DFT results

At the MS-B86bl level, Al₆Zr₂Y (P6/mmm) shows a cell volume V of 171.1 Å³, a number of formula units Z of 1 and a volume per atom of 19.01 Å³.

At the DFT-PBEsol level, Mo₂Nb₃HfN₆ (P3m1) shows a unit-cell volume (12 atoms) of 124.5 Å³.

According to DFT-PBEsol, TiLi₇O₆ (R3) has a unit cell volume (hexagonal axes, 42 atoms) of 371.6 Å³.

At the DFT-r2SCAN level, Sr2CO4 (Pnma) shows a unit cell volume of 336.3 Å³ and a number of atoms in the cell of 28.

At the EAM (force field) level, Pd3Ag (I4/mmm) shows a unit cell volume (8 atoms) of 121.3 Å³.

According to CHGNet 0.3.0 (machine-learned potential), Sn₄C₃Ge (P3m1) has a unit cell volume of 152.4 Å³ and a number of atoms in the cell of 8.

According to PET-OMAD-S (machine-learned potential), CdNaP (P4/nmm) has a volume of the conventional unit cell of 130.3 Å³ and a number of formula units Z of 2.

At the PW91 level, Cd2SSe (P-4m2) shows a unit cell volume (4 atoms) of 110.4 Å³.

According to DFT-PBEsol, Ge₉C (R3m) has a unit cell volume (hexagonal axes, Z = 3) of 619.7 Å³ and a volume per atom of 20.66 Å³.

At the DFT-PBEsol level, SnMgCSe (R3m) shows a cell volume V (hexagonal axes) of 259.3 Å³ and a number of atoms in the cell of 12.

At the GFN1-xTB (tight binding) level, InGa5P3As3 (Cm) shows a cell volume (24 atoms) of 562.0 Å³ and a volume per atom of 23.42 Å³.

At the DFT-PBEsol level, RuLaSi₂ (Cmcm) shows a unit cell volume of 302.5 Å³ and a number of formula units Z of 4.

According to optPBE-vdW, SnCd₂Se₃ (P3̄m1) has a cell volume V (Z = 1) of 152.7 Å³ and a volume per atom of 25.45 Å³.

According to DFT-r2SCAN, ZnNa₂F₆ (Fm3̄m) has a unit cell volume of 440.3 Å³ and a number of formula units Z of 4.

At the r²SCAN+D3(BJ)-ATM level, Ag₂ClF₂ (Fddd) shows a unit-cell volume of 665.4 Å³ and a number of formula units Z of 8.

According to DFT-r2SCAN, Pt9Ag17Hg (R3m) has a unit cell volume (hexagonal axes) of 1332 Å³ and a number of atoms in the cell of 81.

According to DFT-PBE, ordered Hf₀.₅Zr₀.₅N (C2/m) has a conventional cell volume (24 atoms) of 286.4 Å³ and a volume per atom of 11.93 Å³.

According to HSE06+D3, TiOBr (Pmmn) has a cell volume (Z = 4) of 217.2 Å³.

According to DFT-PBE, CuTi (R3̄m) has a unit cell volume (hexagonal axes) of 87.44 Å³, a number of formula units Z of 3 and a volume per atom of 14.57 Å³.

At the DFT-r2SCAN level, AuHf₂N (P6₃/mmc) shows a volume of the conventional unit cell of 126.8 Å³ and a number of atoms in the cell of 8.

At the DFT-r2SCAN level, Ti₅Sr₄Si₄O₂₂ (C2/m) shows a unit cell volume (70 atoms) of 851.2 Å³.

According to PET-OMat-S (machine-learned potential), Co₂MoTi (Fm3̄m) has a unit-cell volume of 215.6 Å³ and a number of formula units Z of 4.

According to OFR2, VAuO₃ (R3̄) has a cell volume (hexagonal axes, Z = 6) of 358.4 Å³.

At the revPBE level, Mo₂W (Fmmm) shows a cell volume V (Z = 4) of 193.5 Å³.